compound & functional & remark & result & expt. \\
\hline
Cu–a-SiO2 interface & r2SCAN with HSE06 band edges & a learned potential made the glass; doubtful & Schottky barrier Φ_p 5.068 eV & - \\
a-Ga0.6Ti0.4O1.46N0.16/4H-SiC stack & r2SCAN with hybrid band edges & a learned potential made the glass & band offset VBM(semiconductor) − VBM(insulator) 1.842 eV & - \\
BaY–a-ZrO2 interface & r2SCAN with HSE06 band edges & a learned potential made the glass; doubtful & Schottky barrier Φ_p 4.42 eV & - \\
crystalline Pt3Ni–a-HfO2 interface, interfacial oxygen 2 nm⁻² & r2SCAN with HSE06 band edges & a learned potential made the glass; doubtful & Schottky barrier Φ_p 2.395 eV & - \\
Pb2ZrTiO6(110) [perovskite (100)] covered by BaNb4O6(001) & r2SCAN+rVV10 with HSE06 band edges & this method failed a lab check: a barrier's change between two metals on one substrate & Schottky barrier Φ_p 2.65 eV & - \\
monolayer BiOBr on IrO2(110) & r2SCAN+rVV10 with HSE06 band edges & the sheet didn't stay whole; this method failed a lab check: a barrier's change between two contacts, against spectra & Schottky barrier Φ_p 3.11 eV & - \\
GaNi–a-ZrO2 interface & r2SCAN with HSE06 band edges & a learned potential made the glass; doubtful & Schottky barrier Φ_p 3.85 eV & - \\
a-Ca0.7Ta0.3O1.45/GaN stack & r2SCAN with hybrid band edges & a learned potential made the glass & band offset VBM(semiconductor) − VBM(insulator) 1.137 eV & - \\
a-B2Sr2O5/GaN stack & r2SCAN with hybrid band edges & a learned potential made the glass & band offset VBM(semiconductor) − VBM(insulator) 1.179 eV & - \\
PbS(100) covered by Nb(100) & r2SCAN+rVV10 with HSE06 band edges & this method failed a lab check: a barrier's change between two metals on one substrate & Schottky barrier Φ_p 0.356 eV & - \\
Ta3Cr–a-ZrO2 interface & r2SCAN with HSE06 band edges & a learned potential made the glass; doubtful & Schottky barrier Φ_p 4.02 eV & - \\
CoRu–a-ZrO2 interface & r2SCAN with HSE06 band edges & a learned potential made the glass; doubtful & Schottky barrier Φ_p 3.39 eV & - \\
largely disordered BaPt on amorphous ZrO2 with 7 O/nm² between them & r2SCAN with HSE06 band edges & a learned potential made the glass; doubtful & Schottky barrier Φ_p 3.914 eV & - \\
largely disordered Tl–a-HfO2 interface & r2SCAN with HSE06 band edges & a learned potential made the glass; doubtful & Schottky barrier Φ_p 4.049 eV & - \\
crystalline Ir–a-ZrO2 interface, interfacial oxygen 2 nm⁻² & r2SCAN with HSE06 band edges & a learned potential made the glass; doubtful & Schottky barrier Φ_p 2.705 eV & - \\
a-Ti0.9Sc0.1O1.95/GaAs stack & r2SCAN with hybrid band edges & a learned potential made the glass; this method failed its lab check & band offset VBM(semiconductor) − VBM(insulator) 2.881 eV & - \\
crystalline Hf3WN4 on amorphous HfO2 with 2 O/nm² between them & r2SCAN with HSE06 band edges & a learned potential made the glass; doubtful & Schottky barrier Φ_p 4.083 eV & - \\
AlFe–a-ZrO2 interface & r2SCAN with HSE06 band edges & a learned potential made the glass; doubtful & Schottky barrier Φ_p 4.191 eV & - \\
a-Al0.6Y0.4O0.91N0.39/4H-SiC stack & r2SCAN with hybrid band edges & a learned potential made the glass & band offset VBM(semiconductor) − VBM(insulator) 1.08 eV & - \\
PtTe contact to ML PbI2 & r2SCAN+rVV10 with HSE06 band edges & this method failed a lab check: a barrier's change between two contacts, against spectra & Schottky barrier Φ_p 2.023 eV & - \\
BeSi3–a-HfO2 interface & r2SCAN with HSE06 band edges & a learned potential made the glass; doubtful & Schottky barrier Φ_p 4.283 eV & - \\
a-Al2O3/GaSb(100) stack & r2SCAN with hybrid band edges & a learned potential made the glass; this method failed its lab check & band offset VBM(semiconductor) − VBM(insulator) 4.73 eV; CBM of the insulator above the VBM of the semiconductor 2.39 eV & - \\
a-Ba0.9Ga0.1O1.05/4H-SiC stack & r2SCAN with hybrid band edges & a learned potential made the glass & band offset VBM(semiconductor) − VBM(insulator) 1.056 eV & - \\
a-Si3N4/GaN(0001) stack & r2SCAN with dielectric-dependent hybrid r2SCAN band edges & a learned potential made the glass; this method failed its lab check & band offset VBM(semiconductor) − VBM(insulator) 0.26 eV; CBM of the insulator above the VBM of the semiconductor 5.06 eV & the interface of GaN with Si3N4: valence band offset 0.4 eV (Si3N4's edge is the higher, (0001) face, type II alignment, GaN (0001) surface, photoemission) \\
Zr3Pt–a-Al2O3 interface & r2SCAN with HSE06 band edges & a learned potential made the glass; doubtful & Schottky barrier Φ_p 4.586 eV & - \\
Bi2Se3(0001) covered by TmMg(110) & r2SCAN+rVV10 with HSE06 band edges & this method failed a lab check: a barrier's change between two metals on one substrate; 4f levels left out & Schottky barrier Φ_p 0.96 eV & - \\
CoLu–a-ZrO2 interface & r2SCAN with HSE06 band edges & a learned potential made the glass; doubtful & Schottky barrier Φ_p 4.273 eV & - \\
amorphous Hf0.8Y0.2O1.63N0.18 on GaN & r2SCAN with hybrid band edges & a learned potential made the glass & band offset VBM(semiconductor) − VBM(insulator) 0.394 eV & - \\
crystalline Pt3Ag–a-Al2O3 interface, interfacial oxygen 2 nm⁻² & r2SCAN with HSE06 band edges & a learned potential made the glass; doubtful & Schottky barrier Φ_p 2.702 eV & - \\
Ti3Ag–a-HfO2 interface & r2SCAN with HSE06 band edges & a learned potential made the glass; doubtful & Schottky barrier Φ_p 4.284 eV & - \\
a-SiO2/4H-SiC(000-1) stack & r2SCAN with HSE06 band edges & a learned potential made the glass; this method missed its lab check & band offset VBM(semiconductor) − VBM(insulator) 1.95 eV; CBM of the insulator above the VBM of the semiconductor 4.62 eV & the interface of SiO2 with SiC (4H): valence band offset 2.9 eV (SiC's edge is the higher, (0001) face, internal photoemission) \\
Bi2O2Te(101) covered by Nb(110) & r2SCAN+rVV10 with HSE06 band edges & this method failed a lab check: a barrier's change between two metals on one substrate & Schottky barrier Φ_p 0.894 eV & - \\